Computed values

Compound	Symmetry	System	Theory	Median free path (heat carriers) [nm]	Median speed (heat carriers) [km/s]	Median lifetime (heat carriers) [ps]
PaOBr3	C2/m	at 300 K	r²SCAN+rVV10	3.7	1.9	2.0
Ba$_2$FeNbO$_6$	Fm-3m	at 300 K	r²SCAN+U	11	3.2	5.0
M-YTaO4	C2/c	at 300 K	r²SCAN	22	2.9	6.8
Ca$_2$Mn$_3$O$_8$	C2/m	at 300 K	r²SCAN+U	65	4.0	14
Ca$_2$PbO$_4$	Pbam	at 600 K	r²SCAN	13	2.8	4.3
Gd3ScO6	R-3	at 300 K	r²SCAN	130	2.9	39
CmTeCl	P4/nmm	at 300 K	r²SCAN+rVV10	10	2.0	6.4
ZnGaAsS	R3m	at 600 K	r²SCAN	83	2.8	29
reidite-type HfSiO$_4$	-	at 300 K	r²SCAN	87	3.6	21
sphalerite ZnSe	-	at 300 K	r²SCAN	120	2.2	42
Li4TaN3	Ibca	at 300 K	r²SCAN	52	3.3	15
K$_5$CuPoO$_2$	P4/mmm	at 300 K	r²SCAN+rVV10	12	1.6	8.3
spinel ZnAl$_2$Se$_4$	-	at 600 K	r²SCAN	35	2.9	11
Li$_4$PbO$_4$	Cmcm	at 300 K	r²SCAN	96	2.6	35
K$_2$CoF$_4$	C2/m	at 300 K	r²SCAN+U	5.6	2.6	2.0
NbO(PO4)	P4/n	at 300 K	r²SCAN	26	3.5	7.6